Computed values

Q: What does r²SCAN+U give for Sn₃MnK₂O₈ in #160?
A: The mean Bader charge (K) is 0.87 e, the mean Bader charge (Mn) is 1.51 e, the mean Bader charge (Sn) is 2.49 e and the mean Bader charge (O) is -1.34 e.

Task: estimate the r²SCAN+rVV10 with HSE06 band edges result for O on S's site in PtS2 in R-3m (in the growth that favours it most).
Answer: formation energy with Fermi level in mid gap 1.25 eV

Task: estimate the DFT (r2SCAN) result for VCo₃Se₂S₂ in #35.
Answer: electron effective mass 3.00 electron masses

Q: What does r²SCAN+rVV10 give for InSiTe in #166 (evaluated at temperature T = 600 K)?
A: The lattice thermal conductivity is 6.1 W/(m K), the isotopically pure lattice thermal conductivity is 6.2 W/(m K), the lattice thermal conductivity in 100 nm grains is 4.1 W/(m K), the lattice thermal diffusivity is 4.5 mm²/s, the isochoric heat capacity is 1.36 MJ/(m³ K) and the heat capacity weighted anharmonic linewidth percent of frequency is 1.3.

Task: estimate the r²SCAN+rVV10 result for Cs2Y2PaSe6 in C2/m (at 600 K).
Answer: lattice thermal conductivity (a) 0.93 W/(m K), lattice thermal conductivity (b) 0.90 W/(m K) and lattice thermal conductivity (c) 0.52 W/(m K)

Q: What does DFT (r2SCAN) give for InAgAu₂ in #139?
A: The interband ε2 (3 eV) is 6.2 and the interband ε2 (5 eV) is 4.0.

Task: estimate the hybrid DFT (HSE06) result for RuTa₄ in #87.
Answer: lowest optical phonon at the zone centre (negative if imaginary) 133.1 cm⁻¹

Task: estimate the DFT (r2SCAN) result for Zn₅Ni₅Ca₂ in #47 (remark: metallic, and in good metals electrons carry most of the heat).
Answer: bulk over shear modulus 1.91, longitudinal sound speed 5.28 km/s, transverse sound speed 2.94 km/s, mean sound speed 3.27 km/s, Debye temperature 396 K and minimum lattice thermal conductivity 1.0 W/(m K)

Task: estimate the hybrid DFT (HSE06) result for In₂AuNb in #123.
Answer: lowest optical phonon at the zone centre (negative if imaginary) 77.80 cm⁻¹

Task: estimate the DFT (r2SCAN) result for a configurationally random alloy of CdₓMg₁₋ₓCN₂ (x = 0.9) in #166.
Answer: formation energy -0.1 eV per atom

Q: What does r²SCAN+rVV10 give for Ga–Zn–Sn–Al–O glass (15 at.% Ga, 11.8 at.% Zn, 8.5 at.% Sn, 5.3 at.% Al and 59.3 at.% O) (remark: a learned potential made the glass)?
A: The Cahill-Pohl minimum thermal conductivity at 300 K is 1.0 W/(m K), the Cahill-Pohl minimum thermal conductivity at high temperature is 1.1 W/(m K), the longitudinal speed of sound is 5.35 km/s and the transverse speed of sound is 2.79 km/s.

Q: What does DFT (r2SCAN) give for SnGaMg₂La in #107?
A: The mean Bader basin volume (La) is 26.1 Å³, the mean Bader basin volume (Mg) is 7.9 Å³, the mean Bader basin volume (Ga) is 38.2 Å³ and the mean Bader basin volume (Sn) is 43.5 Å³.

Task: estimate the MGGAC result for Be2Si2P3As in Pm (P1 order with 50% unlike pairs).
Answer: hole mass (harmonic mean over directions) 0.363 m_e

Q: What does r²SCAN+U give for MnAgO₂ in #12?
A: The elastic constant (C11) is 136 GPa, the elastic constant (C12) is 57.8 GPa, the elastic constant (C13) is 72.3 GPa, the elastic constant (C22) is 278 GPa, the elastic constant (C23) is 87.8 GPa and the elastic constant (C33) is 358 GPa.

Task: estimate the a dielectric-dependent hybrid+SOC result for the interface of β-(AlₓGa₁₋ₓ)₂O₃ (x = 0.25) with β-AlGaO₃ grown on β-AlGaO₃(001) (remark: this method failed a lab check: barrier for holes).
Answer: hole barrier from the first layer into the second 0.157 eV

Q: What does DFT (r2SCAN) give for the Mössbauer signal from 119Sn nuclei in Sn₅Pt₅Ta₄ in #82?
A: The mean isomer shift against CaSnO3 or SnO2 is 1.50 mm/s.